Calculated properties

With r2SCAN + SOC, we obtain for holes in ZrW2O8 (space group P-3m1) an absolute Seebeck coefficient S(T = 900 K) at doping level N = 1e+18 cm⁻³ of 885 uV/K, an absolute Seebeck coefficient S(T = 900 K) at doping level N = 1e+19 cm⁻³ of 687 uV/K, an absolute Seebeck coefficient S(T = 900 K) at doping level N = 1e+20 cm⁻³ of 488 uV/K and an absolute Seebeck coefficient S(T = 900 K) at doping level N = 1e+21 cm⁻³ of 290 uV/K. With DFT (r2SCAN), we obtain for Al$_{2}$In$_{4}$La$_{3}$ (space group C2/m, No. 12) a modulus of elasticity in shear of 35.1 GPa, an elastic modulus (E) of 87.3 GPa, a ν of 0.24, a volumetric mass density of 6.35 g/cm^3, a bulk modulus B of 51.5 GPa and a universal elastic anisotropy index of 3.1.